Calculated properties

Calculations on Pt6MnSb (P4/mmm, tetragonal) with r2SCAN meta-GGA yield a states at Fermi level with spin-orbit coupling of 0.45 per eV per atom.